Calculations on Ni2Fe10O15(SeO3)2 (No. 155) with derived from the RPA on the spins' coupling (on r2SCAN+U's orbitals) yield a lead of the best antiparallel order over parallel spins by the RPA of 217 meV per magnetic atom.